First-principles data

r²SCAN gives RuRh6Pd in No. 123 (remark: metallic, and in good metals electrons carry most of the heat) a Pugh's ductility index (B/G) of 1.78, a longitudinal acoustic velocity of 6.23 km s⁻¹, a speed of sound (transverse waves) of 3.53 km s⁻¹, an average acoustic velocity of 3.93 km s⁻¹, a ΘD of 487 K and a minimum phonon thermal conductivity of 1.3 W/m-K. r²SCAN gives LaAgCu2F8 in No. 82 a Pugh's ductility index (B/G) of 2.84, a longitudinal acoustic velocity of 3.85 km s⁻¹, a speed of sound (transverse waves) of 1.88 km s⁻¹, an average acoustic velocity of 2.12 km s⁻¹, a ΘD of 263 K and a minimum phonon thermal conductivity of 0.74 W/m-K. r²SCAN+rVV10 predicts that BaGd2S4 in Pnma has a Pugh's ductility index (B/G) of 1.87, a longitudinal acoustic velocity of 4.45 km s⁻¹, a speed of sound (transverse waves) of 2.49 km s⁻¹, an average acoustic velocity of 2.77 km s⁻¹, a ΘD of 278 K and a minimum phonon thermal conductivity of 0.60 W/m-K. r²SCAN predicts that YNb2O6 in No. 12 (remark: metallic, and in good metals electrons carry most of the heat) has a Pugh's ductility index (B/G) of 2.34, a longitudinal acoustic velocity of 6.48 km s⁻¹, a speed of sound (transverse waves) of 3.38 km s⁻¹, an average acoustic velocity of 3.78 km s⁻¹, a ΘD of 472 K and a minimum phonon thermal conductivity of 1.3 W/m-K. r²SCAN gives Zr4Ir3Pt in Pm (remark: metallic, and in good metals electrons carry most of the heat) a Pugh's ductility index (B/G) of 3.97, a longitudinal acoustic velocity of 4.28 km s⁻¹, a speed of sound (transverse waves) of 1.86 km s⁻¹, an average acoustic velocity of 2.10 km s⁻¹, a ΘD of 236 K and a minimum phonon thermal conductivity of 0.63 W/m-K. r²SCAN gives BaCuAsF in P4/nmm (remark: metallic, and in good metals electrons carry most of the heat) a Pugh's ductility index (B/G) of 1.99, a longitudinal acoustic velocity of 4.16 km s⁻¹, a speed of sound (transverse waves) of 2.28 km s⁻¹, an average acoustic velocity of 2.54 km s⁻¹, a ΘD of 277 K and a minimum phonon thermal conductivity of 0.65 W/m-K. r²SCAN predicts that Hf4Co4Ge7 in No. 139 (remark: metallic, and in good metals electrons carry most of the heat) has a Pugh's ductility index (B/G) of 1.67, a longitudinal acoustic velocity of 5.35 km s⁻¹, a speed of sound (transverse waves) of 3.09 km s⁻¹, an average acoustic velocity of 3.43 km s⁻¹, a ΘD of 416 K and a minimum phonon thermal conductivity of 1.1 W/m-K. r²SCAN gives CaMgPb in No. 62 (remark: metallic, and in good metals electrons carry most of the heat) a Pugh's ductility index (B/G) of 1.30, a longitudinal acoustic velocity of 3.91 km s⁻¹, a speed of sound (transverse waves) of 2.41 km s⁻¹, an average acoustic velocity of 2.66 km s⁻¹, a ΘD of 261 K and a minimum phonon thermal conductivity of 0.53 W/m-K. r²SCAN+rVV10 predicts that C8H7BrO in No. 9 has a Pugh's ductility index (B/G) of 2.64, a longitudinal acoustic velocity of 3.14 km s⁻¹, a speed of sound (transverse waves) of 1.58 km s⁻¹, an average acoustic velocity of 1.77 km s⁻¹, a ΘD of 240 K and a minimum phonon thermal conductivity of 0.73 W/m-K. r²SCAN gives Ta3Mn8Al in No. 156 (remark: metallic, and in good metals electrons carry most of the heat) a Pugh's ductility index (B/G) of 1.21, a longitudinal acoustic velocity of 5.08 km s⁻¹, a speed of sound (transverse waves) of 3.19 km s⁻¹, an average acoustic velocity of 3.51 km s⁻¹, a ΘD of 437 K and a minimum phonon thermal conductivity of 1.1 W/m-K. r²SCAN predicts that V4Ir5Zn in P4/mmm (remark: metallic, and in good metals electrons carry most of the heat) has a Pugh's ductility index (B/G) of 2.06, a longitudinal acoustic velocity of 5.36 km s⁻¹, a speed of sound (transverse waves) of 2.91 km s⁻¹, an average acoustic velocity of 3.24 km s⁻¹, a ΘD of 403 K and a minimum phonon thermal conductivity of 1.1 W/m-K. r²SCAN gives Ti5TaFe6 in Cmmm (remark: metallic, and in good metals electrons carry most of the heat) a Pugh's ductility index (B/G) of 1.57, a longitudinal acoustic velocity of 5.68 km s⁻¹, a speed of sound (transverse waves) of 3.33 km s⁻¹, an average acoustic velocity of 3.70 km s⁻¹, a ΘD of 466 K and a minimum phonon thermal conductivity of 1.2 W/m-K. r²SCAN predicts that WPdPt in Imm2 (remark: metallic, and in good metals electrons carry most of the heat) has a Pugh's ductility index (B/G) of 2.18, a longitudinal acoustic velocity of 5.10 km s⁻¹, a speed of sound (transverse waves) of 2.72 km s⁻¹, an average acoustic velocity of 3.04 km s⁻¹, a ΘD of 367 K and a minimum phonon thermal conductivity of 0.97 W/m-K. r²SCAN+rVV10 predicts that C4H6O6 (tartaric acid) in No. 4 has a Pugh's ductility index (B/G) of 1.69, a longitudinal acoustic velocity of 4.84 km s⁻¹, a speed of sound (transverse waves) of 2.78 km s⁻¹, an average acoustic velocity of 3.09 km s⁻¹, a ΘD of 455 K and a minimum phonon thermal conductivity of 1.4 W/m-K. r²SCAN gives Y2AuAs in No. 63 (remark: metallic, and in good metals electrons carry most of the heat) a Pugh's ductility index (B/G) of 2.79, a longitudinal acoustic velocity of 4.03 km s⁻¹, a speed of sound (transverse waves) of 1.98 km s⁻¹, an average acoustic velocity of 2.23 km s⁻¹, a ΘD of 228 K and a minimum phonon thermal conductivity of 0.53 W/m-K. r²SCAN gives Ca2ZrTiO6 in P21/c a Pugh's ductility index (B/G) of 1.75, a longitudinal acoustic velocity of 8.43 km s⁻¹, a speed of sound (transverse waves) of 4.80 km s⁻¹, an average acoustic velocity of 5.33 km s⁻¹, a ΘD of 693 K and a minimum phonon thermal conductivity of 1.9 W/m-K. r²SCAN predicts that Sc3CrS6 in No. 148 has a Pugh's ductility index (B/G) of 1.53, a longitudinal acoustic velocity of 6.49 km s⁻¹, a speed of sound (transverse waves) of 3.83 km s⁻¹, an average acoustic velocity of 4.25 km s⁻¹, a ΘD of 464 K and a minimum phonon thermal conductivity of 1.1 W/m-K. r²SCAN+U predicts that MnRhTiO6 in P-31c has a Pugh's ductility index (B/G) of 1.80, a longitudinal acoustic velocity of 8.18 km s⁻¹, a speed of sound (transverse waves) of 4.62 km s⁻¹, an average acoustic velocity of 5.14 km s⁻¹, a ΘD of 715 K and a minimum phonon thermal conductivity of 2.1 W/m-K. r²SCAN predicts that La2Ir4InSb3 in P-4m2 (remark: metallic, and in good metals electrons carry most of the heat) has a Pugh's ductility index (B/G) of 3.61, a longitudinal acoustic velocity of 4.07 km s⁻¹, a speed of sound (transverse waves) of 1.83 km s⁻¹, an average acoustic velocity of 2.06 km s⁻¹, a ΘD of 220 K and a minimum phonon thermal conductivity of 0.55 W/m-K. r²SCAN gives Sr4AgGa3 in No. 25 (remark: metallic, and in good metals electrons carry most of the heat) a Pugh's ductility index (B/G) of 2.28, a longitudinal acoustic velocity of 3.34 km s⁻¹, a speed of sound (transverse waves) of 1.76 km s⁻¹, an average acoustic velocity of 1.97 km s⁻¹, a ΘD of 186 K and a minimum phonon thermal conductivity of 0.38 W/m-K. r²SCAN predicts that Sc3HfAs4 in Cmmm (remark: metallic, and in good metals electrons carry most of the heat) has a Pugh's ductility index (B/G) of 1.47, a longitudinal acoustic velocity of 5.55 km s⁻¹, a speed of sound (transverse waves) of 3.32 km s⁻¹, an average acoustic velocity of 3.67 km s⁻¹, a ΘD of 401 K and a minimum phonon thermal conductivity of 0.91 W/m-K. r²SCAN predicts that Ag3In3SnS8 in R-3m has a Pugh's ductility index (B/G) of 3.00, a longitudinal acoustic velocity of 4.16 km s⁻¹, a speed of sound (transverse waves) of 2.00 km s⁻¹, an average acoustic velocity of 2.25 km s⁻¹, a ΘD of 242 K and a minimum phonon thermal conductivity of 0.59 W/m-K. r²SCAN gives Ta2V3Rh in No. 194 (remark: metallic, and in good metals electrons carry most of the heat) a Pugh's ductility index (B/G) of 2.43, a longitudinal acoustic velocity of 5.59 km s⁻¹, a speed of sound (transverse waves) of 2.88 km s⁻¹, an average acoustic velocity of 3.23 km s⁻¹, a ΘD of 390 K and a minimum phonon thermal conductivity of 1.0 W/m-K. r²SCAN gives CeAu2Al2 in P4/nmm (remark: metallic, and in good metals electrons carry most of the heat) a Pugh's ductility index (B/G) of 2.46, a longitudinal acoustic velocity of 4.03 km s⁻¹, a speed of sound (transverse waves) of 2.07 km s⁻¹, an average acoustic velocity of 2.32 km s⁻¹, a ΘD of 252 K and a minimum phonon thermal conductivity of 0.61 W/m-K. r²SCAN+U predicts that Rb2CrF6 in No. 225 has a Pugh's ductility index (B/G) of 3.01, a longitudinal acoustic velocity of 2.86 km s⁻¹, a speed of sound (transverse waves) of 1.37 km s⁻¹, an average acoustic velocity of 1.54 km s⁻¹, a ΘD of 178 K and a minimum phonon thermal conductivity of 0.47 W/m-K. r²SCAN predicts that La6Pd6P17 in No. 217 (remark: metallic, and in good metals electrons carry most of the heat) has a Pugh's ductility index (B/G) of 1.90, a longitudinal acoustic velocity of 5.44 km s⁻¹, a speed of sound (transverse waves) of 3.03 km s⁻¹, an average acoustic velocity of 3.37 km s⁻¹, a ΘD of 371 K and a minimum phonon thermal conductivity of 0.87 W/m-K. r²SCAN predicts that V4Ge2C in No. 55 (remark: metallic, and in good metals electrons carry most of the heat) has a Pugh's ductility index (B/G) of 1.74, a longitudinal acoustic velocity of 7.02 km s⁻¹, a speed of sound (transverse waves) of 4.00 km s⁻¹, an average acoustic velocity of 4.45 km s⁻¹, a ΘD of 566 K and a minimum phonon thermal conductivity of 1.5 W/m-K. r²SCAN+rVV10 predicts that Ba2InSbO in No. 11 has a Pugh's ductility index (B/G) of 1.96, a longitudinal acoustic velocity of 3.32 km s⁻¹, a speed of sound (transverse waves) of 1.83 km s⁻¹, an average acoustic velocity of 2.04 km s⁻¹, a ΘD of 191 K and a minimum phonon thermal conductivity of 0.39 W/m-K. r²SCAN predicts that HfFe4Si2 in Pnnm (remark: metallic, and in good metals electrons carry most of the heat) has a Pugh's ductility index (B/G) of 1.99, a longitudinal acoustic velocity of 5.74 km s⁻¹, a speed of sound (transverse waves) of 3.15 km s⁻¹, an average acoustic velocity of 3.51 km s⁻¹, a ΘD of 444 K and a minimum phonon thermal conductivity of 1.2 W/m-K. r²SCAN gives AcH3F6 in No. 160 a Pugh's ductility index (B/G) of 5.68, a longitudinal acoustic velocity of 4.03 km s⁻¹, a speed of sound (transverse waves) of 1.52 km s⁻¹, an average acoustic velocity of 1.73 km s⁻¹, a ΘD of 214 K and a minimum phonon thermal conductivity of 0.68 W/m-K. r²SCAN predicts that TaPdPt6 in No. 123 (remark: metallic, and in good metals electrons carry most of the heat) has a Pugh's ductility index (B/G) of 2.77, a longitudinal acoustic velocity of 4.46 km s⁻¹, a speed of sound (transverse waves) of 2.20 km s⁻¹, an average acoustic velocity of 2.47 km s⁻¹, a ΘD of 296 K and a minimum phonon thermal conductivity of 0.80 W/m-K. r²SCAN gives Sc6Pd5Bi in No. 71 (remark: metallic, and in good metals electrons carry most of the heat) a Pugh's ductility index (B/G) of 3.25, a longitudinal acoustic velocity of 4.47 km s⁻¹, a speed of sound (transverse waves) of 2.09 km s⁻¹, an average acoustic velocity of 2.35 km s⁻¹, a ΘD of 262 K and a minimum phonon thermal conductivity of 0.68 W/m-K.